tetragonal ScMgAl₂ (space group P4/mmm); r2SCAN+rVV10; formation energy: -0.36 eV per atom
orthorhombic VNb₂ (space group Cmmm); RPA@r2SCAN; formation energy: 0.05 eV per atom